Simulation summary

We ran DFT (r2SCAN) on CaCuGe3 (C2/m, monoclinic) and found that its volume of the unit cell is 384.0 Å³ and its number of atoms in the cell is 20.

When Y2Sc2Al3N7 (R-3m, rhombohedral) is calculated with DFT-PBE, the volume of the unit cell (hexagonal axes, 42 atoms) is 467.0 Å³.

We ran DFT-PBEsol on TiRuSi (Pnma, orthorhombic) and found that its volume of the unit cell (Z = 4) is 170.0 Å³.

We ran DFT (r2SCAN) on Pr3Pt2P (Cmmm, orthorhombic) and found that its volume of the unit cell is 306.5 Å³, its number of atoms in the cell is 12 and its volume per atom is 25.54 Å³.

We ran HSE12s on YCoGe (P4/nmm, tetragonal) and found that its volume of the unit cell is 108.9 Å³, its number of atoms in the cell is 6 and its volume per atom is 18.15 Å³.

When BeP2 (Pna21, orthorhombic) is calculated with DFT (r2SCAN), the volume of the unit cell (12 atoms) is 196.9 Å³ and the volume per atom is 16.41 Å³.

We ran r²SCAN+rVV10 on Ba5IrBr5 (C2/m, monoclinic) and found that its volume of the unit cell is 878.2 Å³ and its number of atoms in the cell is 22.

When Mg2Ag3In (Cmmm, orthorhombic) is calculated with DFT (r2SCAN), the volume of the unit cell is 444.9 Å³, the number of formula units Z is 4 and the volume per atom is 18.54 Å³.